Simulation summary

Crystal & Space group & Case & Theory & Remark & Result \\
\hline
AuKCs & Pnma, #62 & - & r²SCAN & - & E$_f$ -0.21 eV/atom \\
δ-HfN & - & +3% [001] uniaxial strain, lateral dimensions fixed & PBEsol & without LO-TO splitting & maximum zone-center phonon frequency (no LO-TO splitting) 501 cm⁻¹ \\
Cu- and Cl-doped ZnTe (N_Cu = 10^20.6 cm⁻³, N_Cl = 10^16 cm⁻³, T$_{growth}$ = 1000 °C, anion share = 1) & - & - & HSE (33% exact exchange) defect and phase energies in mass action & - & log₁₀ of the solute saturation concentration in cm⁻³ 20.56; μ − μ$_{sat}$ 0.00902 eV \\
LiISe$_3$ & P6$_3$, #173 & - & PBEsol & - & bulk modulus B$_0$ 6 GPa \\
AuBe & Pm$\bar{3}$m, #221 & - & PBE & - & near-Fermi-level density of states (DOS, window half-width ≈ 0.2 eV) 0.238 states/eV per atom; Fermi velocity averaged over the Fermi surface 13.09 10⁵ m/s \\
Cs3Rh6Pb2Bi4 & I4/mmm & - & r²SCAN & - & V/N 29.5 A^3/atom \\
BeMo$_2$ & I4/mcm, #140 & - & r²SCAN & - & E$_f$ -0.09 eV/atom \\
NbRu2Ti & Fm-3m & - & MS2 & - & Fermi velocity averaged over the Fermi surface 3.323 10⁵ m/s \\
Fe$_2$ZnTe$_4$O$_{12}$ & I$\bar{4}$2d, #122 & - & a learned potential, quasi-harmonic to first order, on a structure that the potential relaxed and DFT didn't & - & MLIP-predicted CLTE at T = 300 K, averaged over the three axes 10.5 ppm/°C; MLIP-predicted mean CLTE, 300 K to 1000 K 11.6 ppm/°C; average Grüneisen parameter at 300 K from a machine-learning potential 0.55; thermal pressure coefficient at 300 K from a machine-learning potential 1.10 MPa/K; linear thermal expansion coefficient along the a axis at 300 K from a machine-learning potential 7.3 ppm/°C; α$_b$ (300 K, MLIP) 7.3 ppm/°C \\
AlAgSiTe$_4$ & I$\bar{4}$, #82 & - & HSE06 & - & computed min. direct gap 1.22 eV \\
AlLiS$_2$ & I$\bar{4}$2d, #122 & gap: HSE06, wavelength: 589, thickness: 500 & r2SCAN+rVV10 with independent particles and HSE06's gap, at long wavelengths & - & n(0) (IPA) 2.04; IPA birefringence Δn(0) in the static limit 0.008 \\
RhTaP & Pnma, #62 & - & r²SCAN & - & crystallographic density D$_x$ 12.39 g/cm³; ΔE vs. competing phases 32 meV/atom; atomization energy per atom 6.45 eV/atom; electronic density of states at the Fermi level N(E$_F$) 0.56 per eV per atom \\